DFT results

We ran r²SCAN on beta-NaFeO2-type magnesium silicon nitride and found that its average volume per atom is 10.6 A^3/atom.
As measured, Ge (diamond cubic, Fd-3m) has a density of 5.35 g/cm³ (given as specific gravity). As measured, Ge (diamond structure, Fd-3m) has a cohesive energy of 372 kJ/mol. When R8 Ge (space group R-3) is calculated with r²SCAN, the calculated density is 5.78 g cm⁻³, the E_hull (compound itself excluded from the hull) is 177 meV/atom, the cohesive energy is 3.70 eV per atom and the Fermi-level density of states is 0.07 per eV per atom.
We ran r2SCAN+U on orthorhombic Rb₃U₂O₅F₂ (space group Cmcm, No. 63) and found that its d_NN(U–O) is 2.13 angstrom, its d_NN(U–F) is 2.34 angstrom, its d_NN(Rb–F) is 2.78 angstrom and its d_NN(Rb–O) is 3.03 angstrom.
We ran r²SCAN on Pt hopping between interstitial positions in zinc monoxide (ZnO) (neutral charge state) (remark: this method missed its lab check) and found that its ΔE_m for migration in the (0 0 1) plane is 1.29 eV.